First-principles data

At the r2SCAN meta-GGA level, Sm2ReO5 (space group P4/n) shows a phonon entropy Sph(50 K) of 13.6 J/(mol K), a phonon entropy Sph(100 K) of 48.0 J/(mol K), a phonon entropy Sph(200 K) of 118.4 J/(mol K), a phonon entropy Sph(298 K) of 176.0 J/(mol K), a phonon entropy Sph(600 K) of 298.4 J/(mol K) and a phonon entropy Sph(1000 K) of 396.0 J/(mol K).